hybrid DFT (HSE06) predicts that Cu on Si's site in amorphous Si4O5N2 (mean over sites) (remark: this method failed its lab check in oxides; a learned potential made the glass; HSE06 spreads holes too much in silica) has a (2-/-) defect level above the top of the valence band of 2.24 eV and a (2-/-) defect level below the bottom of the conduction band of 3.22 eV.
DD-RSH-CAM predicts that a native Nb interstitial in tetragonal scheelite LuNbO4 has a (4+/5+) defect level above the top of the valence band of 3.64 eV, a (4+/5+) defect level below the bottom of the conduction band of 2.82 eV, a (+/2+) defect level above the top of the valence band of 4.08 eV, a (+/2+) defect level below the bottom of the conduction band of 2.39 eV, a (0/+) defect level above the top of the valence band of 4.85 eV and a (0/+) defect level below the bottom of the conduction band of 1.62 eV.
r²SCAN with HSE06 band edges predicts that a Sr vacancy defect in Sr2NdTaO6 [#14] (remark: 4f levels left out) has a (2-/-) defect level above the top of the valence band of 1.28 eV and a (2-/-) defect level below the bottom of the conduction band of 3.99 eV.
r²SCAN with HSE06 band edges predicts that Sr vacancy in Sr2CaWO6 [P21/c] has a (+/2+) defect level above the top of the valence band of 0.85 eV, a (+/2+) defect level below the bottom of the conduction band of 3.77 eV, a (2-/-) defect level above the top of the valence band of 1.59 eV and a (2-/-) defect level below the bottom of the conduction band of 3.04 eV.
r²SCAN+rVV10 with HSE06 band edges predicts that a Sb vacancy defect in LaSbS2Br2 [#14] (reduced coordinates (0.23, 0.66, 0.95), position 4e) has a (-/+) defect level above the top of the valence band of 0.94 eV, a (-/+) defect level below the bottom of the conduction band of 2.04 eV, a (3-/-) defect level above the top of the valence band of 2.14 eV and a (3-/-) defect level below the bottom of the conduction band of 0.85 eV.
hybrid DFT (HSE06) gives a native Al interstitial in Sr3AlSb3 [#64] a (2+/3+) defect level above the top of the valence band of 0.41 eV, a (2+/3+) defect level below the bottom of the conduction band of 0.62 eV, a (+/2+) defect level above the top of the valence band of 0.51 eV, a (+/2+) defect level below the bottom of the conduction band of 0.51 eV, a (0/+) defect level above the top of the valence band of 1.00 eV and a (0/+) defect level below the bottom of the conduction band of 0.03 eV.
DD-RSH-CAM predicts that a P vacancy defect in K5AuP2 [#194] has a (0/+) defect level above the top of the valence band of 1.49 eV and a (0/+) defect level below the bottom of the conduction band of 0.20 eV.
hybrid DFT (HSE06) gives Li substituting for Hg in HgZnSe2 [#33] a (-/0) defect level above the top of the valence band of 0.05 eV and a (-/0) defect level below the bottom of the conduction band of 1.02 eV.
hybrid DFT (HSE06) predicts that Co substituting for Bi in BaBi2O6 [#162] has a (-/0) defect level above the top of the valence band of 1.63 eV and a (-/0) defect level below the bottom of the conduction band of 1.19 eV.
DFT (r2SCAN) gives W substituting for Ga in amorphous InGaZnO4 (site-averaged) (remark: the same calculation in HSE06 failed its lab check; a learned potential made the glass; only 1 of 6 sites gave a value) a (0/+) defect level above the top of the valence band of 2.50 eV and a (-/0) defect level above the top of the valence band of 2.52 eV.
hybrid DFT (HSE06) predicts that interstitial Si in Si5O(PO4)6 [R-3] has a (2+/4+) defect level above the top of the valence band of 0.44 eV, a (2+/4+) defect level below the bottom of the conduction band of 7.41 eV, a (0/2+) defect level above the top of the valence band of 4.05 eV, a (0/2+) defect level below the bottom of the conduction band of 3.80 eV, a (-/0) defect level above the top of the valence band of 6.03 eV and a (-/0) defect level below the bottom of the conduction band of 1.81 eV.
hybrid DFT (HSE06) predicts that F substituting for Se in Ba5Se4S [#71] (crystallographic position 4j, x/a = 0.5, y/b = 0, z/c = 0.3) has a (0/+) defect level above the top of the valence band of 2.80 eV and a (0/+) defect level below the bottom of the conduction band of 0.04 eV.